Calculated properties

Compound & Symmetry & Functional & Remark & Magnetic moment per formula unit [μB] \\
\hline
SiPo2 & P21/c, No. 14 & DFT-r2SCAN & - & 0.00 \\
Ti4WGe3 & I4/mcm & DFT-r2SCAN & - & 0.00 \\
Mn2PAs & Pmc21, No. 26 & DFT-PBEsol & another spin order may be lower & 2.98 \\
Ti4N3 & Cmmm, No. 65 & DFT-r2SCAN & - & 0.00 \\
inverse Heusler Fe2CoGe & - & DFT-r2SCAN & doubtful: the result may have an error that comes from the set-up or the analysis & 5.79 \\
TiAl3O6 & R3, No. 146 & HSE03 & another spin order may be lower & 1.0 \\
Tl2Cd3(CN2)4 & C2/m, No. 12 & r2SCAN+rVV10 & - & 0.00 \\
Li4MnFe3O8 & C2/m, No. 12 & r2SCAN+U & - & 0.00 \\
TaVSi & P-62m, No. 189 & DFT-r2SCAN & - & 1.25 \\
TiNb3O2Cl7 & C2/c, No. 15 & r2SCAN+U & - & 1.00 \\
CoNiAuCuN & Pmmm, No. 47 & AM05 & another spin order may be lower & 1.33 \\
Pd3B & Pnma, No. 62 & DFT-r2SCAN & - & 0.00 \\